Formula & Space group & Theory & Result \\
\hline
Mn2Pt3Ga intermetallic & C2/m, No. 12 & r2SCAN meta-GGA & N(EF) including spin-orbit coupling 0.25 per eV per atom \\
calcium indium tin phosphide (Ca4InSnP2) & Amm2, No. 38 & r2SCAN+rVV10 & N(EF) including spin-orbit coupling 0.27 per eV per atom \\
Ta6PtAl & Pm-3 & r2SCAN meta-GGA & N(EF) including spin-orbit coupling 0.91 per eV per atom; cohesive energy including spin-orbit coupling 7.07 eV/atom \\
Hf2CuZn6 intermetallic & P-3m1, No. 164 & r2SCAN meta-GGA & N(EF) including spin-orbit coupling 0.57 per eV per atom; cohesive energy including spin-orbit coupling 2.93 eV/atom \\